Calculated properties

| formula | symmetry | functional | result |
|---|---|---|---|
| Pt5GaP (platinum gallium phosphide) | #123 | r²SCAN | unit-cell volume 105.5 Å³; number of atoms in the cell 7; volume per atom 15.07 Å³ |
| SiSn | #194 | GGA-PBEsol | unit-cell volume 87.82 Å³; number of formula units Z 2 |
| Ta-Al-Cu compound TaAlCu4 | #216 | r²SCAN+rVV10 | unit-cell volume (Z = 4) 310.8 Å³ |
| Ti2WCu | Fm-3m | GGA-PBEsol | unit-cell volume 234.4 Å³; number of formula units Z 4; volume per atom 14.65 Å³ |
| CuWMoAl | F-43m | SevenNet-l3i5 (machine-learned potential) | unit-cell volume (16 atoms) 236.9 Å³; volume per atom 14.80 Å³ |
| Cd5ZnS2Te4 | #8 | PET-OMat-S (machine-learned potential) | unit-cell volume (24 atoms) 755.6 Å³; volume per atom 31.48 Å³ |
| SrBa2F6 (strontium barium fluoride) | #164 | GGA-PBEsol | unit-cell volume (9 atoms) 163.4 Å³ |
| Na3Zn4InF12 (sodium zinc indium fluoride) | #146 | r²SCAN+rVV10 | unit-cell volume (hexagonal axes, 60 atoms) 726.0 Å³ |